First-principles data

CuLaYZn in F-43m
functional: r2SCAN
unscreened plasma energy of free electrons: 4.08 eV
lowest plasmon: 11.92 eV
plasmonic quality −ε1/ε2 at 633 nm: 0.26
sunlight absorbed by an opaque piece: 42 %
daylight through a 10 nm film: 36 %
mean interband ε2 from 800 to 2500 nm: 34